First-principles data

WSTe on SnSe2
functional: HSE06 with r2SCAN's spin-orbit shift
remark: unreliable, as it has next to no gap
calculated E$_{g}$(SnSe$_{2}$): 1.452 eV
calculated E$_{g}$(WSTe): 1.649 eV

rhombohedral V$_{2}$IrN [R$\bar{3}$m]
functional: DFT (r2SCAN)
occupation n_3d per V atom: 3.7
occupied V 3d band center relative to the Fermi level: -3.01 eV
occupation n_5d per Ir atom: 7.9
occupied Ir 5d band center relative to the Fermi level: -3.56 eV
occupation n_2p per N atom: 4.1
occupied N 2p band center relative to the Fermi level: -6.96 eV

monoclinic Hf$_{3}$Pt$_{2}$PdZnIn$_{2}$ [Cm], Zn$_{\mathrm{i}}$[0], 27 atoms per supercell
functional: rev-vdW-DF2
density of states N(E) averaged over approximately E$_{F}$ ± 0.4 eV: 0.390 states/eV per atom

orthorhombic C$_{13}$H$_{9}$NSe [P2$_{1}$2$_{1}$2$_{1}$], pressure: 2 GPa
functional: MACE-MPA-0+D3(BJ) (machine-learned potential)
minimum optical phonon frequency ω$_{min}$ at the Γ point (imaginary modes negative): 22.68 cm⁻¹

trigonal BaRuIrO$_{6}$ [P312]
functional: DFT (r2SCAN)
ω$_{max}$: 664 cm⁻¹
first moment of the normalized phonon density of states: 350 cm⁻¹
Debye temperature from the mean lattice vibrational frequency: 672 K
largest phonon DOS gap: 95 cm⁻¹
phonon zero-point energy E$_{ZP}$: 65.2 meV/atom
specific heat capacity at constant volume c$_{V}$ (T = 298 K): 0.326 kJ/(kg K)

thermessaite (K$_{2}$Al(SO$_{4}$)F$_{3}$)
functional: DFT (r2SCAN)
shear modulus G: 20.7 GPa
Young's modulus (Y): 52.3 GPa
negative ratio of transverse to axial strain: 0.27
crystallographic density D$_{x}$: 2.77 g/cm3
hydrostatic bulk modulus: 36.6 GPa
elastic anisotropy index Aᵁ: 0.57

CoTe2 [P-3m1]
functional: r2SCAN+rVV10
average on-site force constant of Co: 147 N/m
average on-site force constant of Te: 115 N/m

monoclinic Sr$_{4}$Pd$_{2}$Zn [Cm]
functional: DFT (r2SCAN)
occupation n_4d per Pd atom: 9.7
occupied Pd 4d band center relative to the Fermi level: -2.78 eV
occupation n_3d per Zn atom: 10
occupied Zn 3d band center relative to the Fermi level: -7.41 eV

hexagonal CaScB$_{4}$ [P6/mmm], Lu$_{\mathrm{Sc}}$, 1 out of 4
functional: DFT (LDA)
density of states N(E) averaged over approximately E$_{F}$ ± 0.4 eV: 0.259 states/eV per atom

BiSn3Se6 [P21/m]
functional: r2SCAN+rVV10
E$_{f}$: -0.41 eV atom⁻¹

rhombohedral Li$_{4}$BaSb$_{2}$ [R$\bar{3}$m]
functional: PET-OMAD-S (machine-learned potential)
B$_{0}$: 31 GPa

orthorhombic Ba$_{2}$MgSb$_{2}$ [Cmc2$_{1}$]
functional: DD-r2SCANH
calculated electronic band gap: 1.52 eV

tetragonal Ni$_{2}$PdPt$_{9}$ [P4/mmm]
functional: DFT (r2SCAN)
mean net atomic charge of Ni from Bader analysis: 0.57 e
mean net atomic charge of Pd from Bader analysis: 0.17 e
mean net atomic charge of Pt from Bader analysis: -0.15 e

I4/mmm bismuth oxytelluride (112) grown on C2/c tantalum pentoxide (100)
functional: r2SCAN+rVV10 with HSE06 band edges
valence band lineup (Bi$_{2}$O$_{2}$Te measured from Ta$_{2}$O$_{5}$): 3.75 eV
conduction band lineup (Bi$_{2}$O$_{2}$Te measured from Ta$_{2}$O$_{5}$): -0.732 eV

hcp elemental barium
functional: DFT (r2SCAN)
E$_{f}$: 0.03 eV atom⁻¹

Na4MgSi2Te6 [C2]
functional: hybrid DFT (HSE06)
calculated E$_{g}$ (direct): 2.62 eV
calculated band gap including spin-orbit coupling: 2.42 eV
calculated minimum direct band gap with spin-orbit coupling: 2.49 eV

CdGaCrO4 [Imma]
functional: r2SCAN+U shifted to the HSE06 gap
direct absorption edge (α = 1 μm⁻¹): 4.26 eV
calculated optical absorption onset relative to E$_{g}$: 0.87 eV
direct absorption edge (α = 10 μm⁻¹): 4.65 eV
α$_{dir}$(589 nm): 0.00 per μm
maximum theoretical PV efficiency for a 0.5-micrometer-thick absorber (direct absorption only): 0.1 %

wurtzite zinc(II) sulfide [P6$_{3}$mc], Li$_{\mathrm{Zn}}$
functional: r2SCAN with HSE06 band edges
remark: further charges may be stable
number of unpaired electrons (q = 0): 1
number of unpaired electrons (q = -1): 0.00

tetragonal BaCaPt [P4/nmm], (100) face, t$_{film}$ = 7.1 Å
functional: DFT (PBEsol)
density of states N(E) averaged over approximately E$_{F}$ ± 0.2 eV: 0.357 states/eV per atom

rhombohedral Y$_{4}$Al$_{3}$N$_{7}$ [R3m]
functional: DFT (r2SCAN)
conduction-band effective mass: 0.34 m_0

monoclinic C$_{15}$H$_{13}$ClN$_{2}$O [P2$_{1}$]
functional: r2SCAN with spin–orbit coupling
valence-band spin splitting: 1 meV
SOC-induced conduction-band spin splitting: 0.00 meV

orthorhombic Rb$_{4}$Mg$_{3}$H$_{10}$ [Cmce], conduction electrons
functional: HSE06 with spin–orbit coupling
Seebeck coefficient S at T = 900 K and doping concentration 1e+18 cm⁻³: -659 uV/K
Seebeck coefficient S at T = 900 K and doping concentration 1e+19 cm⁻³: -461 uV/K
Seebeck coefficient S at T = 900 K and doping concentration 1e+20 cm⁻³: -269 uV/K
Seebeck coefficient S at T = 900 K and doping concentration 1e+21 cm⁻³: -100 uV/K

monoclinic Ga2S3 [Cc], +2.4% biaxial strain in the (001) plane
functional: DFT (PBEsol)
minimum optical phonon frequency ω$_{min}$ at the Γ point (imaginary modes negative): 68.69 cm⁻¹
ε$_{∞}$ (isotropic average): 6.078
direction-averaged n(0): 2.465
experiment: unstrained Ga2S3 (γ, F-43m): electronic permittivity 5.8 (298 K, infrared reflectivity)

Fd-3m ZrMo2(111) on P-3m1 HfS2(0001)
functional: r2SCAN+rVV10
closest atomic contact across the interface: 2.43 Å
interface dipole potential: -1.76 eV

Ag2HgSiSeTe3 [Cm]
functional: HSEsol+SOC
calculated direct gap E$_{g}$,dir: 0.601 eV
hole effective mass m$_{h}$* harmonically averaged over directions: 0.157 m_0

rhombohedral NaSmTe$_{2}$ [R$\bar{3}$m], 300 K
functional: r2SCAN+rVV10
frequency at which the normalised accumulated lattice thermal conductivity for 100 nm crystallites reaches 50%: 52 cm⁻¹
frequency at which the normalised accumulated lattice thermal conductivity for 100 nm crystallites reaches 90%: 110 cm⁻¹

tetragonal Yb$_{3}$Cu$_{2}$O$_{4}$Br$_{2}$ [I4/mmm]
functional: r2SCAN+rVV10
net spin moment μ$_{S}$ from a spin-orbit calculation: 0.75 μB per formula unit

Mn3Co on amorphous ZrO2
functional: DFT (r2SCAN)
remark: a learned potential made the glass; this method failed a lab check: effective work function on HfO₂
effective work function of the metal on the dielectric: 4.21 eV

Ag(XeF2)2(PF6) [I4/mcm], electrons
functional: r2SCAN with spin–orbit coupling
peak thermoelectric power factor per relaxation time at 300 K for a thermopower magnitude of 100 μV/K or more: 8.5 ×10¹⁰ W/(m K² s)

cubic NiPdGaAl [F$\bar{4}$3m]
functional: DFT (r2SCAN)
E$_{f}$: -0.57 eV atom⁻¹

orthorhombic La$_{2}$NiPtSi$_{4}$ [Amm2]
functional: DFT (r2SCAN)
absorption cross section per unit volume of a small sphere in water from 400 to 700 nm: 19 μm²/μm³
absorption cross section per unit volume of a small sphere in water from 700 to 1350 nm: 5.5 μm²/μm³

monoclinic Ca$_{5}$Al$_{4}$ [C2/m]
functional: DFT (r2SCAN)
elastic constant C$_{46}$: 2.5 GPa